First-principles data

## TiPdNiGa (F-43m)
HSE12s results
cell volume (16 atoms): 219.0 Å³

## HfZrVSe6 (P3m1)
PET-OMat-S (machine-learned potential) results
unit cell volume: 220.2 Å³
number of atoms in the cell: 9

## Rb2MgSiSe4 (Fddd)
r²SCAN+rVV10 results
unit cell volume (Z = 8): 1986 Å³

## PbSnS2 (P3m1)
LDA results
cell volume V (Z = 1): 117.7 Å³
volume per atom: 29.42 Å³

## Hf6Pd16Si7 (Fm-3m)
r2SCAN results
unit cell volume (Z = 4): 1777 Å³

## ScHfN (P-6m2)
r²SCAN+SOC results
unit cell volume: 92.52 Å³
number of formula units Z: 2

## ordered ZnS0.25Se0.5Te0.25 (R3m)
PET-OMAD-S (machine-learned potential) results
conventional cell volume (hexagonal axes): 448.7 Å³
number of atoms in the cell: 24

## Cu5Zn4 (I4/mmm)
r2SCAN results
cell volume V (Z = 2): 223.0 Å³
volume per atom: 12.39 Å³